1T'-TaTe2
functional: r²SCAN+rVV10
unit cell volume: 480.6 Å³
number of formula units Z: 6

CaAu4Bi2 (R-3m)
functional: PET-MAD-S 1.6 (machine-learned potential)
unit cell volume (hexagonal axes, 21 atoms): 515.3 Å³

RuAg (Pmma)
functional: HSEsol
unit-cell volume (Z = 2): 60.84 Å³
volume per atom: 15.21 Å³

Fe2NiPt (P4/mmm)
functional: LDA
unit-cell volume (4 atoms): 46.85 Å³

Sr2MgAg (R3m)
functional: PBEsol
volume of the conventional unit cell (hexagonal axes): 444.8 Å³
number of formula units Z: 3

Ir3RhSn2 (Pmn21)
functional: PBEsol
cell volume (Z = 2): 188.9 Å³
volume per atom: 15.74 Å³

Na6ZnCl8 (Fm-3m)
functional: r²SCAN
volume of the conventional unit cell: 1378 Å³
number of formula units Z: 4
volume per atom: 22.97 Å³

Cs23Ti12O35 (P1)
functional: HSE06
cell volume V: 1668 Å³
number of formula units Z: 1
volume per atom: 23.83 Å³

ordered Mo0.75W0.25Se3 (P-1)
functional: PET-MAD-S 1.6 (machine-learned potential)
volume of the conventional unit cell (16 atoms): 362.7 Å³

matlockite-type BaClF (P4/nmm)
functional: MS2
unit cell volume (Z = 2): 139.7 Å³

Mg (Im-3m)
functional: AM05
unit cell volume: 44.85 Å³
number of atoms in the cell: 2

TlTbF6 (Amm2)
functional: optB86b-vdW
cell volume V: 194.6 Å³
number of atoms in the cell: 16
volume per atom: 12.16 Å³